Computed values

Ti4PdAg (space group Cmmm) | HISS+SOC | unit cell volume 196.9 Å³ | number of formula units Z 2 | volume per atom 16.41 Å³
CoNi2InSb (space group P-6m2) | PET-OMat-S (machine-learned potential) | unit cell volume (Z = 1) 78.49 Å³
Zr2CN (space group No. 166) | r²SCAN | unit cell volume (hexagonal axes) 151.0 Å³ | number of atoms in the cell 12
LiBTe2 (space group I-42d) | HSE | unit cell volume 370.2 Å³ | number of formula units Z 4 | volume per atom 23.14 Å³